Simulation summary

[rMS-RPBEl] TaNi2Sn intermetallic (Fm-3m, cubic): unit cell volume = 231.2 Å³, number of formula units Z = 4
[r2SCAN+U] Ca6AlCr3Si6O24 (C2/c, monoclinic): volume of the unit cell = 1714 Å³, number of atoms in the cell = 160, volume per atom = 10.71 Å³
[SevenNet-l3i5 (machine-learned potential)] copper fluoride CuF (I4/mmm, tetragonal): unit cell volume = 95.40 Å³, number of formula units Z = 4
[r²SCAN] hafnium zirconium rhodium arsenide HfZrRh2As2 (R3m, rhombohedral): cell volume (hexagonal axes) = 333.1 Å³, number of atoms in the cell = 18
[Stillinger-Weber (force field)] Cd3HgS2SeTe (Amm2): volume of the conventional unit cell = 443.7 Å³, number of formula units Z = 2
[GGA-PBEsol] titanium antimonide TiSb2 (C2/m, monoclinic): volume of the unit cell (48 atoms) = 1043 Å³, volume per atom = 21.72 Å³
[r²SCAN] Hf3In2Ga intermetallic (I4mm, tetragonal): unit cell volume = 1759 Å³, number of formula units Z = 14
[r2SCAN+U] silver molybdenum oxide Ag2MoO5 (P-1, triclinic): unit-cell volume = 227.0 Å³, number of formula units Z = 2
[r²SCAN] K2Na6PdGa intermetallic (P4/nmm, tetragonal): unit-cell volume = 786.0 Å³, number of atoms in the cell = 20
[r2SCANh] Zn16ReP7N24 (Pm, monoclinic): cell volume = 509.8 Å³, number of formula units Z = 1
[r2SCAN+rVV10] Hf2Bi intermetallic (I4/mmm, tetragonal): unit cell volume (6 atoms) = 135.2 Å³
[HSE] RbTbSe2 (R-3m): unit cell volume (hexagonal axes) = 371.4 Å³, number of formula units Z = 3
[HSEsol] CuPt-ordered Ga2AsP (R3m): volume of the unit cell (hexagonal axes) = 252.7 Å³, number of formula units Z = 3
[HSE] LiCuMgSnS4 (Pc, monoclinic): cell volume = 344.6 Å³, number of formula units Z = 2, volume per atom = 21.54 Å³
[GGA-PBE] Ti3Ir intermetallic (Pm-3m, cubic): cell volume (Z = 1) = 64.24 Å³
[r²SCAN] BaMn2O3 (Immm): cell volume (Z = 2) = 167.5 Å³